First-principles data

Formula & Symmetry & Theory & Result \\
\hline
Ti$_{5}$Co$_{4}$Ag & P4/mmm, tetragonal & r²SCAN & net magnetization 0.39 T; spin polarization at E$_{F}$ 62 % \\
Ba6Bi2SbN & P21/c & HSE & theoretical band gap 1.0 eV \\